DFT results

* C18H15CrNO3 in P-1, V_N, μi fixed by the host's decomposition phases: r²SCAN+rVV10 with HSE06 band edges formation energy in the 0 charge state with the Fermi level at the valence band maximum 1.46 eV, formation energy in the -1 charge state with the Fermi level at the valence band maximum 3.82 eV
* YNiPd2Ga4 intermetallic in R-3m: r²SCAN volume-normalised absorption cross-section of a small spherical particle in water over 400–700 nm 20 μm²/μm³, volume-normalised absorption cross-section of a small spherical particle in water over 700–1350 nm 6.4 μm²/μm³
* Mg2Co3O8 (magnesium cobalt oxide) in P6_3mc: r²SCAN+U convex hull distance ΔE_hull 79 meV/atom, D_calc 4.60 g cm⁻³
* LaPmBr5 (lanthanum promethium bromide) in P2_1/m: r²SCAN+rVV10 shifted to the HSE06 gap (remark: 4f levels left out) theoretical onset energy in excess of the band gap Eg 0.17 eV, E_onset (direct absorption, α = 10/μm) 1.48 eV, α_direct at λ = 589 nm 5.6 per μm, maximum theoretical PV efficiency for a 0.5-micrometer-thick absorber (direct absorption only) 25.7 %